Computed values

We ran Stillinger-Weber (force field) on ordered Cd0.75Hg0.25Se [P-43m] and found that its enthalpy of mixing ΔH_mix from the F-43m end members HgSe and CdSe is 0.082 meV atom⁻¹.